Computed values

At the PET-MAD-S 1.6 (machine-learned potential) level, CdAs2 (space group I4_122) shows a cell volume of 306.8 Å³ and a number of atoms in the cell of 12.
According to r2SCAN+rVV10, Mg3Ru2Ag (space group P4/mmm) has a cell volume of 96.59 Å³ and a number of atoms in the cell of 6.
According to r2SCAN meta-GGA, ordered Rb0.5K0.5Au (space group Fm-3m) has a cell volume of 519.2 Å³ and a number of atoms in the cell of 16.
According to r2SCANh, Cu2Ti3V(PO4)6 (space group P1) has a cell volume of 439.9 Å³ and a number of atoms in the cell of 36.
According to r2SCAN meta-GGA, Sc4NO3 (space group Pm-3m) has a cell volume of 88.35 Å³ and a number of atoms in the cell of 8.
According to rMS-RPBEl, Na2ScSbTe4 (space group P2/m) has a cell volume of 250.5 Å³ and a number of formula units Z of 1.
According to DFT (PBEsol), MgCu2SiTe3S (space group Pc) has a cell volume (16 atoms) of 395.7 Å³.
At the WC level, chalcopyrite AgGaSe2 (space group I-42d) shows a cell volume of 391.7 Å³ and a number of formula units Z of 4.
According to MACE-MPA-0 (machine-learned potential), Si6Ge5Sn (space group P3m1) has a cell volume (12 atoms) of 272.4 Å³.
According to DFT (PBEsol), WCrN2 (space group R3) has a cell volume (hexagonal axes) of 323.6 Å³ and a number of formula units Z of 9.
At the r2SCAN meta-GGA level, TiTa5C3 (space group R3) shows a cell volume (hexagonal axes, Z = 3) of 369.3 Å³.
According to DFT-LDA, ordered Al0.25Ga0.75P0.5As0.5 (space group Fmm2) has a cell volume of 671.2 Å³ and a number of atoms in the cell of 32.